Calculated properties

* Cm₃Re₂O₁₀ in C2/m: r²SCAN hole mass (along b) 0.94 m_e, hole mass (along a) 6.5 m_e
* sulfur(IV) oxide in Aea2: GLLB-SC hole mass (harmonic mean over directions) 2.369 m_e
* FeAl₂ in Fddd: r2SCAN+rVV10 formation energy -0.18 eV/atom; vs observed: FeAl2 (P-1): formation enthalpy -81.46 kJ/mol (298 K)
* Fr₂CrBr₄ in I4/mmm: r2SCAN+U+rVV10 reflectance (450 nm) 9 %, reflectance (550 nm) 7 %, reflectance (633 nm) 6 %, reflectance (650 nm) 6 %
* Zn₂HgS₂Te in Imm2: Stillinger-Weber (force field) (remark: without LO-TO splitting) highest zone-center phonon frequency 444 cm-1
* K₂CuAsBr₆ in Fm3̄m: r2SCAN+rVV10 shifted to the HSE06 gap direct absorption at 589 nm 0.00 per μm, efficiency of an ideal solar cell 0.5 μm thick by direct absorption 4.7 %
* Zn₂SiTe₄ in I4̄: r²SCAN volume 29.8 Å³/atom
* molybdenum monophosphide in Cmcm: LDA lowest optical phonon at the zone centre (negative if imaginary) 90.78 cm⁻¹
* argentous oxide in Ibam, (0 1 1) slab: r²SCAN surface energy 0.73 J/m2
* La₃Pd₂CuAl₃ in P6̄2m: PBEsol volume 21.0 Å³/atom
* ZrMoN₂ in Pnma: HSE06 density 8.26 g/cm³, energy above competing phases -36 meV/atom
* stannite CuZn₂InSe₄: r²SCAN lattice thermal conductivity along a at 300 K by the Boltzmann equation in r2SCAN 8.27 W/(m K), lattice thermal conductivity along b at 300 K by the Boltzmann equation in r2SCAN 8.27 W/(m K), lattice thermal conductivity along c at 300 K by the Boltzmann equation in r2SCAN 8.28 W/(m K), free path beyond which half of the heat is carried at 300 K by the Boltzmann equation in r2SCAN 122.4 nm, mean lattice thermal conductivity with one isotope of each element at 300 K by the Boltzmann equation in r2SCAN 8.39 W/(m K), share of the heat-carrying phonons' scattering that is by four-phonon collisions at 300 K by the Boltzmann equation in r2SCAN 14.0 %
* Ta₂RuPdSn₂ in I4̄2d: r²SCAN formation energy -0.30 eV/atom
* schafarzikite-type MgSb₂O₄: r²SCAN depth of the self-trapped hole's level 0.93 eV, hole self-trapping energy 0.184 eV
* K₆IBr₅ in C2/m: r2SCAN+rVV10 field gradient Vzz (I) -0.38 ×10²¹ V/m², field gradient's asymmetry (I) 0.01, quadrupole coupling size (I) 6.38 MHz, highest NQR line (I) 1.91 MHz
* Y3In4 in R-3: r²SCAN interband ε2 (0.5 eV) 84, interband ε2 (0.75 eV) 54, interband ε2 (1 eV) 35, interband ε2 (1.25 eV) 29, interband ε2 (1.5 eV) 25, interband ε2 (2 eV) 21
* BaPt2ZnSn in I-4m2: r²SCAN resistivity times mean free path along worst axis 23.0 ×10⁻¹⁶ Ω m²
* amorphous Al84Zr16 oxide: r2SCAN+rVV10 (remark: a learned potential made the glass; this method failed its lab check; its conductivities tend to be low) Allen-Feldman thermal conductivity (600 K) 1.66 W/(m K)
* K₃RhO₃ in P1̄: r2SCAN shifted to the HSE06 gap calculated onset above band gap 0.08 eV, onset of direct absorption at 10 per μm 4.16 eV, direct absorption at 589 nm 0.00 per μm, efficiency of an ideal solar cell 0.5 μm thick by direct absorption 7.9 %
* Pm-3m BaMoO3(100) on P-4m2 Ga2AsP(001) [zincblende (100)], fit 4: r2SCAN+rVV10 (remark: this method failed a lab check: work of separation) work of separation 1.62 J/m²
* Cs₂CaZn₂S₄ in C2/m: r2SCAN+rVV10 energy above hull 9 meV/atom, cohesive energy 3.66 eV/atom, density 4.00 g/cm³
* Li₄SrP₂ in R3̄m, at 300 kelvin: r²SCAN lattice thermal conductivity (a) 4.2 W/(m K), lattice thermal conductivity (b) 4.2 W/(m K), lattice thermal conductivity (c) 2.8 W/(m K)
* Y₃Cu₂Al₉ in Immm: r²SCAN bulk modulus 89 GPa
* GdZnTl in P6₃/mmc: r²SCAN plasma frequency 3.97 eV, rms Fermi velocity 5.57 ×10⁵ m/s, resistivity times mean free path 18.4 ×10⁻¹⁶ Ω m², lowest plasma frequency 3.48 eV, highest plasma frequency 4.82 eV, resistivity times mean free path along best axis 13.0 ×10⁻¹⁶ Ω m²